Calculated properties

C6H14Cl2Na2O9S2 (space group C2/c, no. 15)
functional: r2SCAN+rVV10
valence-band density-of-states effective mass: 25 m₀
N_V (300 K): 3.2e+21 per cm³
energy separation between the two highest valence bands: 0.00 eV

NaPbMnCl6 (space group C2, no. 5)
functional: r2SCAN+U+rVV10
electron density-of-states effective mass: 3.1 m₀
300 K effective density of conduction-band states N_C: 1.3e+20 per cm³
energy separation to the next conduction band of the same spin: 4.05 eV
energy distance to the bottom of the conduction band of opposite spin: 2.67 eV
hole effective mass m_h*: 0.99 m₀
valence-band density-of-states effective mass: 1.0 m₀

Ir2Si (space group P4/nmm)
functional: DFT (r2SCAN)
theoretical band gap: 0.00 eV

Sc2Hf2O7 (space group Fd-3m, no. 227)
functional: SevenNet-l3i5 (machine-learned potential)
polycrystalline P-wave velocity: 6.333 km s⁻¹
aggregate shear-wave velocity V_S: 3.451 km s⁻¹
Debye temperature derived from elastic moduli: 498.2 K

PbAs2O6 (space group P-31m, no. 162), in the PbV2O6 lattice
functional: hybrid DFT (HSE06)
theoretical lowest direct bandgap: 3.758 eV
m_h* (harmonic average over directions): 0.593 m₀

Sr2TiMoO6 (space group C2/m, no. 12)
functional: r2SCAN+U
energy above hull (E_hull): 8 meV per atom
crystallographic density D_x: 5.55 g/cm^3

Cu2IrS4 (space group Imma, no. 74)
functional: DFT (r2SCAN)
electronic density of states at the Fermi level N(E_F): 0.67 per eV per atom

NiAg2Zn3 (space group P4/mmm, no. 123)
functional: DFT-PBEsol
wavenumber of the lowest-lying optical phonon at the Brillouin zone centre (negative if imaginary): 75.94 cm⁻¹

Zr2WSi2 (space group P4/mbm, no. 127)
functional: DFT (r2SCAN)
Zr 4d partial density of states at the Fermi level per eV per Zr atom: 0.30
W 5d partial density of states at the Fermi level per eV per W atom: 0.59
Si 3p partial density of states at the Fermi level per eV per Si atom: 0.070

Y4Ru2CuZn (space group R-3m)
functional: DFT (r2SCAN)
bare conduction-electron plasma energy E_p: 4.85 eV
lowest plasmon energy: 12.50 eV
plasmonic quality factor −ε_1/ε_2 at 633 nm: 0.11
α_s (opaque sample): 42 %
luminous transmittance T_lum for a 10 nm thin film: 31 %
energy width ΔE of the hyperbolic window: 0.00 eV

alpha-quartz SiO2 (space group P3221), As on Si's site next to Mg on Si's site
functional: DFT (r2SCAN)
(0/-1) defect level above the top of the valence band: 1.52 eV

Ca6GeO8 (space group Fm-3m, no. 225)
functional: DFT (r2SCAN)
energy above hull (E_hull): 71 meV per atom
cohesive energy E_c: 5.56 eV/atom
crystallographic density D_x: 3.53 g/cm^3